[r2SCAN with spin–orbit coupling] rucklidgeite (PbBi2Te4), valence-band holes (remark: The undoped crystal's own electrons and holes change the coefficient by 10 μV/K or more up to 10¹⁹ per cm³ at 300 K, up to 10²⁰ at 600 K and up to 10²⁰ at 900 K, and the second set's often at heavier doping and lower temperature too. Those values hang on the gap, and on giving electrons and holes the same relaxation time. r2SCAN usually makes a gap too narrow. HSE06 gives these bands a gap of 0.11 eV): S (900 K, doping 1e+18 cm⁻³) = 46 μV/K, S (900 K, doping 1e+19 cm⁻³) = 71 μV/K, S (900 K, doping 1e+20 cm⁻³) = 186 μV/K
[r2SCAN with HSE06 band edges] monoclinic bismuth molybdenum oxide (Bi14Mo5O36) in C2, vanadium on the Mo site, Wyckoff 4c, x = 0.16, y = 0.52, z = 0.9 (remark: further charges may be stable): (3+/+) level relative to the valence band maximum = 0.82 eV, (3+/+) level's depth below the conduction band minimum = 2.82 eV
[r2SCAN with HSE06 band edges] tetragonal palladium selenide (PdSe) in P42/mbc, N on the Se site (N_{Se}), at (x, y, z) = (0.4, 0.9, 0.25), Wyckoff 8g: (+/0) level relative to the valence band maximum = 0.53 eV, (+/0) level's depth below the conduction band minimum = 0.39 eV, (0/-) level relative to the valence band maximum = 0.66 eV, (0/-) level's depth below the conduction band minimum = 0.26 eV
[r²SCAN] hexagonal scandium rhodium arsenide (Sc6RhAs2) in P-62m: worst-axis resistivity scaling figure of merit ρ0 × λ = 71.0 ×10⁻¹⁶ Ω m², current spin polarization = 38 %
[r2SCAN+U] AgNiPd2O6 in C2/m, at 300 K: median phonon group velocity (heat-carrying modes, minimum-κ direction) = 1.6 km/s, median lifetime of phonons carrying heat along the worst-conducting direction = 9.1 ps
[r²SCAN] tetragonal Y3Ag2Ga intermetallic in P4/mmm: bandwidth of hyperbolic dispersion = 0.00 eV, mean imaginary part of the interband dielectric function from 800 to 2500 nm = 35
[r²SCAN] tetragonal CaPd2Ag intermetallic in P4/mmm: Pd 4d orbital occupancy per atom = 9.6, occupied Pd 4d band center relative to the Fermi level = -2.36 eV, Ag 4d orbital occupancy per atom = 9.9, occupied Ag 4d band center relative to the Fermi level = -4.73 eV
[HISS] MgZn2Sc2O6 in R3m: computed energy band gap = 5.06 eV
[r2SCAN+rVV10 with HSE06 band edges] rhombohedral NaInS2(10-14) covered by orthorhombic LaGaO3(001), coincidence cell 2: VBM of the film relative to the substrate = -1.44 eV, CBM of the film relative to the substrate = 1.26 eV
[r²SCAN] Sc2MnInC in P4/mmm: CIELAB lightness L* = 74, color coordinate a* = 2, yellowness (b*) = 2, chroma C* = 3
[DD-r2SCANH] monoclinic H2TeNF5 in P21, at 1.5 gigapascals: computed energy band gap = 6.65 eV
[r²SCAN] orthorhombic barium nitride (BaN6) in Fddd (remark: without LO-TO splitting): top zone-centre optical mode = 2163 cm^-1